## Ti2NbPd (Fm-3m)
HSE results
cell volume (Z = 4): 254.1 Å³

## Cs$_2$InCl$_5$ (P4/mmm, tetragonal)
SevenNet-l3i5 (machine-learned potential) results
unit-cell volume: 307.4 Å³
number of formula units Z: 1

## ScZrSi$_2$Sb$_2$ (P4mm, tetragonal)
GGA-PBEsol results
unit-cell volume: 119.5 Å³
number of atoms in the cell: 6

## In$_3$PAs$_2$ (C222, orthorhombic)
r²SCAN results
cell volume V (Z = 4): 661.0 Å³
volume per atom: 27.54 Å³

## In$_4$AsSb$_3$ (I$\bar{4}$2m, tetragonal)
PET-OMAD-S (machine-learned potential) results
cell volume V: 526.3 Å³
number of formula units Z: 2

## Bi$_4$Sb$_2$Te$_9$ (C2/m, monoclinic)
PET-OMAD-S+D3(BJ) (machine-learned potential) results
cell volume: 927.2 Å³
number of formula units Z: 2

## fergusonite YNbO$_4$
r²SCAN results
unit cell volume: 295.4 Å³
number of atoms in the cell: 24

## cubic perovskite CsMgF$_3$
r²SCAN results
unit cell volume: 73.45 Å³
number of formula units Z: 1

## CuAlW$_2$O$_8$ (P2, monoclinic)
CHGNet 0.3.0+D3(BJ) (machine-learned potential) results
cell volume: 128.1 Å³
number of atoms in the cell: 12

## Ru$_2$GaGe (P4/mmm, tetragonal)
r²SCAN results
unit cell volume: 54.04 Å³
number of atoms in the cell: 4

## NaI (Fm-3m)
GGA-PBEsol results
unit-cell volume: 259.7 Å³
number of formula units Z: 4

## Ag$_3$PS$_4$ (P$\bar{4}$3m, cubic)
GGA-PBEsol results
unit cell volume: 167.2 Å³
number of atoms in the cell: 8
volume per atom: 20.91 Å³